Simulation summary

Sc3Ru3Ge2B (P-62m) by DFT-r2SCAN → interband ε2 (0.5 eV) 6.1, interband ε2 (0.75 eV) 5.8, interband ε2 (1 eV) 9.2, interband ε2 (1.25 eV) 29, interband ε2 (1.5 eV) 34, interband ε2 (2 eV) 22
SrHfZr2N4 (R3m) by DFT-r2SCAN → interband ε2 (0.5 eV) 6.0, interband ε2 (0.75 eV) 3.1, interband ε2 (1 eV) 24, interband ε2 (1.25 eV) 17, interband ε2 (1.5 eV) 7.0, interband ε2 (2 eV) 1.9
CaNiZn (P63/mmc) by DFT-r2SCAN → interband ε2 (0.5 eV) 33, interband ε2 (0.75 eV) 9.9, interband ε2 (1 eV) 13, interband ε2 (1.25 eV) 23, interband ε2 (1.5 eV) 21, interband ε2 (2 eV) 15
SrNiAl3 (Pnma) by DFT-r2SCAN → interband ε2 (3 eV) 16, interband ε2 (5 eV) 6.7
Pu2RuPb (P4/mmm) by DFT-r2SCAN → interband ε2 (0.5 eV) 79, interband ε2 (0.75 eV) 66, interband ε2 (1 eV) 64, interband ε2 (1.25 eV) 40, interband ε2 (1.5 eV) 33, interband ε2 (2 eV) 23
Y5In6 (Immm) by DFT-r2SCAN → interband ε2 (3 eV) 13, interband ε2 (5 eV) 6.2
Ca2Ni4AlP3 (P-4m2) by DFT-r2SCAN → interband ε2 (3 eV) 7.6, interband ε2 (5 eV) 7.4
BaAu6Ge2 (P4/mmm) by DFT-r2SCAN → interband ε2 (3 eV) 11, interband ε2 (5 eV) 5.1
SrCa3Pd8 (R3m) by DFT-r2SCAN → interband ε2 (0.5 eV) 28, interband ε2 (0.75 eV) 35, interband ε2 (1 eV) 37, interband ε2 (1.25 eV) 35, interband ε2 (1.5 eV) 31, interband ε2 (2 eV) 17
Pd2CuAg5 (Pbam) by DFT-r2SCAN → interband ε2 (0.5 eV) 5.1, interband ε2 (0.75 eV) 3.0, interband ε2 (1 eV) 14, interband ε2 (1.25 eV) 13, interband ε2 (1.5 eV) 15, interband ε2 (2 eV) 11
SrTl3 (Pm-3m) by DFT-r2SCAN → interband ε2 (0.5 eV) 86, interband ε2 (0.75 eV) 42, interband ε2 (1 eV) 33, interband ε2 (1.25 eV) 21, interband ε2 (1.5 eV) 14, interband ε2 (2 eV) 5.8
Ca4Mg3 (R-3) by DFT-r2SCAN → interband ε2 (0.5 eV) 59, interband ε2 (0.75 eV) 36, interband ε2 (1 eV) 19, interband ε2 (1.25 eV) 12, interband ε2 (1.5 eV) 8.6, interband ε2 (2 eV) 5.4